Computed values

crystal	symmetry	functional	theoretical E$_{g}$ (with SOC) [eV]
Mg5GeBr12	C2/m	HSE06 hybrid DFT	4.19
Sr5Bi3O12	P-1	r2SCAN meta-GGA	0.00